At the r2SCAN level, weberite-type La3NbO7 (#62) shows a stiffness coefficient c44 of 60.1 GPa, a stiffness coefficient c55 of 57.3 GPa and a stiffness coefficient c66 of 87.1 GPa.